Task: estimate the PBEsol result for MoW2Ni3P3 in Amm2, #38.
Answer: conventional cell volume 216.5 Å³ and number of formula units Z 2

Q: What does HSE06 give for BaPb4S5 in Immm, #71?
A: The conventional cell volume (Z = 2) is 555.2 Å³.